formula & space group & system & theory & remark & result \\
\hline
Ga1 Mn1 Rh2 (110) surface & Fm-3m, #225 & 4.2 Å thick film & HISS & - & spin polarization near E_F -19.77 %; largest single-site spin moment (m_max) 4.461 μ_B \\
Ca1 Mg4 Zn1 & Pmma, #51 & - & r²SCAN & - & bulk modulus 37 GPa \\
Br3 Cl1 Cs2 Hg1 & Immm, #71 & - & BEEF-vdW & - & directionally averaged hole effective mass (harmonic mean) 0.864 m0 \\
Pd2 Rh1 Sn2 & Cmc21, #36 & - & r²SCAN & - & Rh–Sn nearest-neighbor distance 2.67 Å; Pd–Sn nearest-neighbor distance 2.70 Å \\
Sn2 Te5 & C2/m, #12 & mobile holes (h⁺) & HSE06 + SOC & - & max. power factor/τ (Seebeck magnitude ≥ 100 μV/K, T = 300 K) 3.3 ×10¹⁰ W/(m K² s); max. power factor/τ (Seebeck magnitude ≥ 100 μV/K, T = 600 K) 8.3 ×10¹⁰ W/(m K² s); max. power factor/τ (Seebeck magnitude ≥ 100 μV/K, T = 900 K) 38 ×10¹⁰ W/(m K² s) \\
Ca2 Ga1 Zn1 & Fm-3m, #225 & - & r²SCAN & - & CIE L* 79; a* 7; colour coordinate b* -5; CIELAB chroma 9 \\
Au2 Ca3 Ge4 & C2/m, #12 & - & r²SCAN & - & real dielectric function ε_1(633 nm) 3.6; imaginary permittivity ε″ at 633 nm 16 \\
B1 F1 Mg2 O3 & Pnma, #62 & - & r2SCAN with HSE06 band edges & only lower bounds & depth of the n-type pinning level below E_C 1.75 eV \\
Ac1 Rb2 S1 Te3 Y1 & Pm, #6 & - & DD-RSH-CAM & - & theoretical electronic band gap 2.80 eV \\
Mo2 Ni3 O11 Te1 & C2/m, #12 & T = 600 K & r2SCAN+U & - & κ_L 2.5 W m⁻¹ K⁻¹; monoisotopic lattice thermal conductivity 2.5 W m⁻¹ K⁻¹; lattice thermal conductivity at a grain size of 100 nm 2.1 W m⁻¹ K⁻¹; lattice thermal diffusivity α_L 0.80 mm²/s; heat capacity at constant volume (C_v) 3.13 MJ/(m³ K); heat-capacity-weighted anharmonic phonon linewidth as a percentage of frequency 3.8 \\
Bi2 La4 O9 & P1, #1 & - & r²SCAN & - & high-frequency edge of the phonon DOS 604 1/cm; highest zone-center longitudinal optical phonon frequency 604 1/cm; mean phonon frequency 253 1/cm; Θ_D from the first moment of the phonon DOS 485 K; width of the largest phonon bandgap 22 1/cm; zero-point vibrational energy (ZPVE) 47.0 meV/atom \\
Cr1 K1 Na2 O4 & I-42m, #121 & point defect Ba_K, site fraction 1/4 & MS1 & doubtful: it includes the strain energy of another functional's geometry & energy of substitution -2.31 eV \\
Ni1 O13 Te6 & R-3, #148 & T = 600 K & r2SCAN+U & - & κ_L 1.2 W m⁻¹ K⁻¹; monoisotopic lattice thermal conductivity 1.2 W m⁻¹ K⁻¹; lattice thermal conductivity at a grain size of 100 nm 1.1 W m⁻¹ K⁻¹; lattice thermal diffusivity α_L 0.44 mm²/s; heat capacity at constant volume (C_v) 2.72 MJ/(m³ K); heat-capacity-weighted anharmonic phonon linewidth as a percentage of frequency 7.3 \\
ordered Cd0.6Zn0.4Se0.6S0.2Te0.2 & Cm, #8 & uniaxial strain ε = +1% along [010] & r²SCAN & - & min. optical phonon freq. at Γ (imag. as negative) 33.55 1/cm \\
Nb1 O6 Sc1 Sr2 & C2/m, #12 & - & MACE-MPA-0 (machine-learned potential) & - & bulk modulus 143 GPa \\
Ni5 Rh1 Ti6 & C2/m, #12 & - & MACE-MPA-0 (machine-learned potential) & - & bulk modulus 139 GPa \\